(001) VNbO₄ surface (I4₁/a, tetragonal), 7.6 Å film | WC | largest local magnetic moment (spin contribution) 1.756 Bohr magnetons
LuTe (P-6m2), on the lattice of ZrTe | LDA | minimum optical phonon frequency ω_min at the Γ point (imaginary modes negative) 172.2 cm-1
V4CrMn5 (P4/mmm) | r2SCAN | ε_2 at 3 eV excluding the intraband (Drude) term 22 | ε_2 at 5 eV excluding the intraband (Drude) term 9.6
ordered HgS₀.₅Se₀.₂₅Te₀.₂₅ (P4̄m2, tetragonal) | PBEsol+D3(BJ) | calculated energy band gap 0.00 eV
Hg₃Ga₂O₆ (R3̄c, rhombohedral), on the lattice of Sr3Ga2O6 | r2SCAN | harmonic average of the effective mass of holes over crystal directions 2.172 mₑ
SrZn₂O₃ (Immm, orthorhombic), chlorine incorporated on the oxygen sublattice, site 2c at 0.5 0.5 0 | r2SCAN with HSE06 band edges (remark: further charges may be stable) | ε(1+/0) − E_v 2.97 eV | E_c − ε(1+/0) 0.01 eV
TaPtGa (F4̄3m, cubic) | r2SCAN | dominant Raman mode frequency 173 cm-1 | strongest Raman peak area as % of total spectral area 99 | Raman efficiency dS/dΩ of the most intense line 13000 ×10⁻⁹ per cm per sr | summed Raman efficiency ΣS_i (all peaks) 14000 ×10⁻⁹ per cm per sr | ⟨ε_∞⟩ 18.42
K2Mn3Br8 (C2/m) | r2SCAN+U+rVV10 shifted to the HSE06 gap | photon energy at which the direct absorption coefficient reaches 1 μm⁻¹ 4.84 eV | calculated excess of the optical onset over the energy gap 0.30 eV | photon energy at which the direct absorption coefficient reaches 10 μm⁻¹ 5.53 eV | α_dir(589 nm) 0.00 per μm | limiting efficiency of a 0.5-micrometre-thick solar cell based on the direct absorption spectrum 0.0 %
BiPdSbO₆ (P3̄1c, trigonal), at 600 K | r2SCAN | median mean free path of heat-carrying phonons 11 nm | median velocity of the phonons responsible for heat conduction 2.3 km s⁻¹ | median τ_ph (heat carriers) 5.5 ps
MgInAlF₆ (P312, trigonal) | r2SCAN | refractive index for light polarized perpendicular to the c axis 1.526 | index of refraction for c-polarized light 1.527
Zr3Sn (Pmmn) | r2SCAN | ε_2 at 0.5 eV excluding the intraband (Drude) term 75 | ε_2 at 0.75 eV excluding the intraband (Drude) term 55 | ε_2 at 1 eV excluding the intraband (Drude) term 37 | ε_2 at 1.25 eV excluding the intraband (Drude) term 29 | ε_2 at 1.5 eV excluding the intraband (Drude) term 24 | ε_2 at 2 eV excluding the intraband (Drude) term 23
Y₂H₂S (P3̄m1, trigonal) | r2SCAN | (ρλ)_max (worst transport axis) 31.7 ×10⁻¹⁶ Ω m²